Simulation summary

[derived from perturbation theory for the dielectric response (r2SCAN)] TlInS2-III (P63/mmc, #194): largest principal refractive index = 3.23, mean Born charge of In = 4.05 e